First-principles data

MgMn2Sb2 (space group No. 164) was studied in r²SCAN+rVV10, where its maximum atomic magnetic moment μ_max equals 4.17 μ_B, its magnetisation μ0M equals 0.00 T and its energy gain of the FM state over the most stable alternative spin configuration equals -243.6 meV per magnetic atom.

ordered MnSe0.5S0.5 (space group No. 166) was studied in r²SCAN+rVV10, where its hole effective mass in the heaviest direction equals 0.76 mₑ, its separation ΔE between the top valence band and the next lower band at the hole band edge equals 0.00 eV, its smallest vertical gap to the next band up among states near the conduction band edge equals 0.63 eV and its closest approach in energy of the top valence band to the next lower band around the VBM equals 0.00 eV.

Within DFT (r2SCAN), NaTaS3 (space group Cmcm) is found to have a volume per atom of 19.5 Å³ per atom.

GdZnI5 (space group No. 85) was studied in r²SCAN+rVV10, where its density equals 5.20 g cm⁻³, its decomposition energy ΔEd (compound minus competing phases) equals 58 meV per atom and its E_coh equals 3.03 eV/atom.

Within DFT (LDA), Hf2Ti2CN (space group No. 119) (1/1 superlattice) is found to have a volume per atom of 13.9 Å³ per atom.

UPS (space group No. 107) was studied in DFT (r2SCAN), where its density equals 8.18 g cm⁻³, its decomposition energy ΔEd (compound minus competing phases) equals -98 meV per atom, its E_coh equals 5.44 eV/atom and its density of states at the Fermi energy equals 0.46 per eV per atom.

Within hybrid DFT (HSE06), cubic fluoroperovskite RbBeF3 (remark: without LO-TO splitting) is found to have an ω_max(Γ) of 422 1/cm.

Within DFT (r2SCAN), ordered Mg0.8Cd0.2Te (space group No. 160) is found to have a formation energy of -0.96 eV/atom.